LiMnFeF6 (P321)
functional: HSE06
high-frequency dielectric constant: 2.45
index of refraction (n): 1.57
birefringence magnitude: 0.011
sub-bandgap reflectance: 0.049
electronic polarisability: 8.05 Å³ per formula unit

CuZn2AlS4 (I-42m)
functional: r2SCAN
maximum longitudinal piezoelectric stress coefficient: 0.17 C m⁻²
largest longitudinal piezoelectric charge coefficient: 1.7 pC/N
max. shear d coefficient: 3.1 pC/N
absolute value of the hydrostatic piezoelectric charge coefficient: 0.0 pC/N
maximum longitudinal piezoelectric voltage coefficient: 23.0 mV m/N
maximum k_t²: 0.3 %